Computed values

PET-OMat-S+D3(BJ) (machine-learned potential) gives triclinic Ba2Ag2HfS5 (P-1) a volume of the conventional unit cell of 233.2 Å³, a number of atoms in the cell of 10 and a volume per atom of 23.32 Å³.
DFT (PBEsol) predicts that cubic Ba2IrScO6 (Fm-3m) has a volume of the conventional unit cell of 531.7 Å³, a number of formula units Z of 4 and a volume per atom of 13.29 Å³.
rev-vdW-DF2 gives Ba3Pb5O8 (I4mm) (remark: doubtful: it relaxed to a cell whose proportions differ from the given one's by over 8%) a volume of the conventional unit cell of 631.8 Å³, a number of formula units Z of 2 and a volume per atom of 19.74 Å³.
r2SCAN meta-GGA gives fluorite-type NiSi2 a volume of the conventional unit cell of 156.1 Å³ and a number of formula units Z of 4.
r2SCAN meta-GGA gives AcGe2 (P6/mmm) a volume of the conventional unit cell (3 atoms) of 79.20 Å³.
r2SCAN meta-GGA gives Al3Cr4TiO12 (R3) a volume of the conventional unit cell (hexagonal axes, 120 atoms) of 1121 Å³.
r2SCAN meta-GGA predicts that La2Ru2Al (Immm) has a volume of the conventional unit cell (Z = 2) of 219.2 Å³ and a volume per atom of 21.92 Å³.
r2SCAN0 gives orthorhombic AgZn2F5 (Cmcm) a volume of the conventional unit cell of 408.0 Å³, a number of atoms in the cell of 32 and a volume per atom of 12.75 Å³.
r2SCAN meta-GGA gives orthorhombic LaPtGe2 (Cmcm) a volume of the conventional unit cell of 338.9 Å³ and a number of formula units Z of 4.
r2SCAN+U predicts that hexagonal BaNi2SiO6 (P-6c2) has a volume of the conventional unit cell of 250.0 Å³ and a number of formula units Z of 2.
r2SCANh predicts that cubic LaGa26As27 (F-43m) has a volume of the conventional unit cell of 5005 Å³ and a number of atoms in the cell of 216.
r2SCAN meta-GGA gives tetragonal Y2TiFeSi2 (P-4m2) a volume of the conventional unit cell of 116.5 Å³ and a number of formula units Z of 1.
r2SCAN meta-GGA predicts that paraelectric LiTaO3 has a volume of the conventional unit cell (hexagonal axes) of 320.3 Å³, a number of formula units Z of 6 and a volume per atom of 10.68 Å³.
r2SCAN meta-GGA gives tetragonal YGaN2 (P-4m2) a volume of the conventional unit cell of 58.88 Å³, a number of atoms in the cell of 4 and a volume per atom of 14.72 Å³.
DFT (PBE) gives monoclinic MgCdZn2S4 (Pm) a volume of the conventional unit cell of 178.0 Å³, a number of atoms in the cell of 8 and a volume per atom of 22.25 Å³.
EAM (force field) gives monoclinic Fe4PtNi3 (C2/m) a volume of the conventional unit cell (Z = 2) of 183.1 Å³.